Fr3Mn2Cl7 (space group #139) by r2SCAN+U+rVV10 -> conduction-band effective mass 0.44 m_e